Simulation summary

| Compound | Space group | Case | Method | Result |
|---|---|---|---|---|
| ThV2O6(SeO3) | Pbcm | - | r²SCAN | number of 4p electrons per selenium atom in filled states 2.0; Se 4p-band center vs. VBM (occupied states) -4.58 eV; number of 2p electrons per oxygen atom in filled states 4.7; O 2p-band center vs. VBM (occupied states) -2.49 eV |
| Cs2RaP2O6 | R-3m | - | r2SCAN shifted to the HSE06 gap | RI (long-wavelength limit) 1.68; high-frequency relative permittivity 2.83; real refractive index (589 nm) 1.70; long-wavelength refractive-index anisotropy 0.007; birefringence value (Δn) at λ = 589 nm 0.006; constringence 54 |
| hexagonal La$_{2}$Zn$_{2}$GeSn | P$\bar{6}$m2 | - | GGA-PBEsol | heat of formation -0.7 eV atom⁻¹ |
| NaTl2CaBr5 | Cmc21 | - | r2SCAN+rVV10 | energy above hull (E$_{hull}$) 36 meV atom⁻¹; atomization energy per atom 3.29 eV atom⁻¹; mass per unit volume 5.04 g/cc; spin-orbit-corrected formation energy per atom -1.527 eV atom⁻¹ |
| MgScGaS4 | Pnma | Sc 2p core level, reference: scandium, in space group 194 | r²SCAN | binding energy with respect to the top of the valence band 399.50 eV; core-level ΔE$_{b}$ 1.20 eV; initial-state component of the XPS chemical shift -0.32 eV; core-level shift due to final-state effects 1.52 eV |
| Ti4Nb3Pt2 | P-3m1 | (0001) surface, 8.4 Å film | r²SCAN | work function 3.3 eV |
| monoclinic MgSc$_{3}$O | Cm | - | r²SCAN | intraband plasma frequency 1.68 eV; rms electron group velocity at E$_{F}$ 1.84 ×10⁵ m/s; ρλ 34.1 ×10⁻¹⁶ Ω m²; lowest plasma frequency ω$_{p}$ 1.41 eV; highest plasma frequency ω$_{p}$ in any direction 2.03 eV; resistivity scaling figure of merit ρλ for the best axis 24.6 ×10⁻¹⁶ Ω m² |
| monoclinic BiRbO$_{2}$ | C2/c | - | r²SCAN | Fröhlich coupling constant α$_{h}$ 4.5; Fröhlich coupling constant α$_{e}$ 3.0 |